DFT results

According to r2SCAN+rVV10, Hf2Si3Bi2 [Cmcm] has a formation energy from the elements of -0.41 eV/atom.

According to r2SCAN, Sc3Pd2Ga7 [Cmmm] has a formation energy from the elements of -0.63 eV/atom.

At the r2SCAN+rVV10 level, NaBa3O2 [Cmcm] shows a formation energy from the elements of -1.84 eV/atom.

At the r2SCAN+rVV10 level, Se2Si [Cmce] shows a formation energy from the elements of -0.50 eV/atom. As measured, Se2Si (phase not stated) has a formation enthalpy of -0.6136 eV/atom (single crystal, 298.15 K, fluorine combustion calorimetry).

According to r2SCAN, TiRu4 [I4/m] has a formation energy from the elements of -0.13 eV/atom.

According to r2SCAN+U, O14P4SrV2 [P-1] has a formation energy from the elements of -2.71 eV/atom.

According to PET-MAD-S 1.6 (machine-learned potential), CuMoTi [P4/nmm] has a formation energy from the elements of -0.17 eV/atom.

At the HSE06 level, SbVZr [I4/mmm] (remark: doubtful: it includes the strain energy of another functional's geometry) shows a formation energy from the elements of -0.62 eV/atom.